| crystal | symmetry | case | theory | third-order force as a percentage of the second-order force for classical thermal displacements | four-phonon scattering as a percentage of all scattering of heat-carrying phonons | percentage of lattice thermal conductivity from wave-like tunnelling |
|---|---|---|---|---|---|---|
| NaTmGeO4 | Pnma | at 300 K | DFT-r2SCAN | 15 | 5 | 6 |